DFT results

With r2SCAN, we obtain for monoclinic Pd₄Pt₃Sn [C2/m] a mean atomic volume of 15.6 Å3/atom. Calculations on monoclinic Tl₂Hg₂PtBr₈ [C2/m] with r2SCAN+rVV10 yield a mean atomic volume of 30.1 Å3/atom. Calculations on monoclinic SrMg₂In₃Pd₂ [Cm] with PBEsol yield a mean atomic volume of 22.4 Å3/atom. With r2SCAN+U, we obtain for triclinic BaV₃(BO₃)₄ [P1] a mean atomic volume of 10.5 Å3/atom. With HSE06, we obtain for monoclinic InTaO₃ [C2/m] a mean atomic volume of 17.5 Å3/atom. With r2SCAN, we obtain for monoclinic GeSiON₂ [P2₁] a mean atomic volume of 12.8 Å3/atom. With PET-OMat-S (machine-learned potential), we obtain for triclinic La₄PdPt₃Si₄ [P1] (ordered C2 structure) a mean atomic volume of 22.4 Å3/atom. With r2SCAN+U, we obtain for rhombohedral Ni₂Fe₃W(PO₄)₆ [R3] a mean atomic volume of 12.1 Å3/atom.